Within PBE, PdRh3 (Pm-3m) is found to have a unit cell volume (4 atoms) of 57.56 Å³.
Within r²SCAN, cubic perovskite NdAlO3 (Pm-3m) is found to have a volume of the unit cell (Z = 1) of 52.55 Å³.
Within r²SCAN+U, rhombohedral KNi3TeO8 (R-3) is found to have a conventional cell volume (hexagonal axes, 39 atoms) of 572.9 Å³.
hexagonal CoWAs2 (P6_3/mmc) was studied in SOGGA11, where its unit-cell volume equals 122.9 Å³ and its number of formula units Z equals 2.
orthorhombic BeHF (Pna2_1) was studied in r²SCANh, where its cell volume (12 atoms) equals 122.4 Å³.
Within r²SCAN+U, Na3FeF6 (P21/c) is found to have a unit cell volume of 246.8 Å³ and a number of formula units Z of 2.
hexagonal Zr2Cr3Si5 (P6_3/mmc) was studied in r²SCAN, where its unit-cell volume equals 321.4 Å³ and its number of formula units Z equals 2.
tetragonal Ca4GeTe5 (I4) was studied in r²SCAN, where its volume of the unit cell equals 637.4 Å³ and its number of formula units Z equals 2.
hexagonal In3P2As (P6_3mc) was studied in GFN1-xTB (tight binding), where its volume of the conventional unit cell equals 324.8 Å³ and its number of atoms in the cell equals 12.
tetragonal Ba3YIn2O4 (P-42m) was studied in PBEsol, where its unit cell volume (Z = 4) equals 894.8 Å³.
Within r²SCAN+rVV10, rhombohedral Sb3AsTe6 (R3m) is found to have a unit cell volume (hexagonal axes, 30 atoms) of 948.9 Å³ and a volume per atom of 31.63 Å³.
Within r²SCAN+rVV10, triclinic SiTeS (P-1) is found to have a unit cell volume of 179.2 Å³ and a number of atoms in the cell of 6.
Within r²SCAN+rVV10, triclinic RbSnS3 (P-1) is found to have a volume of the conventional unit cell of 280.5 Å³, a number of atoms in the cell of 10 and a volume per atom of 28.05 Å³.
Within SevenNet-l3i5 (machine-learned potential), trigonal SnCd3STe3 (P3m1) is found to have a unit cell volume (8 atoms) of 284.3 Å³ and a volume per atom of 35.54 Å³.
Within PBEsol, monoclinic ordered Sn0.5Si0.5O2 (P2) is found to have a volume of the unit cell (18 atoms) of 251.1 Å³.
orthorhombic Sr2ZnO3 (Immm) was studied in SevenNet-l3i5 (machine-learned potential), where its unit cell volume equals 184.0 Å³ and its number of atoms in the cell equals 12.
Within r²SCAN, monoclinic CaAu3Ga2 (C2/m) is found to have a cell volume of 712.1 Å³, a number of formula units Z of 6 and a volume per atom of 19.78 Å³.
LiPbUS4 (Imma) was studied in r²SCAN, where its unit cell volume (Z = 4) equals 683.2 Å³.
Within HSEsol, trigonal Zn3MnS4 (P3m1) is found to have a unit cell volume of 159.0 Å³ and a number of atoms in the cell of 8.
monoclinic ScTaO4 (Pc) was studied in r²SCAN+rVV10, where its unit-cell volume (Z = 2) equals 128.7 Å³.
monoclinic Cs2Ac2SeS3 (Pm) was studied in PET-OMat-S (machine-learned potential), where its volume of the conventional unit cell equals 291.5 Å³ and its number of formula units Z equals 1.
chalcopyrite In0.5Ga0.5P was studied in HSE06+D3, where its volume of the unit cell (16 atoms) equals 353.1 Å³ and its volume per atom equals 22.07 Å³.
tetragonal RuNi3Al4 (P4/mmm) was studied in r²SCAN, where its volume of the conventional unit cell equals 97.48 Å³ and its number of atoms in the cell equals 8.
tetragonal Sc2Rh (P4/mmm) was studied in r²SCAN, where its volume of the unit cell equals 232.7 Å³ and its number of atoms in the cell equals 12.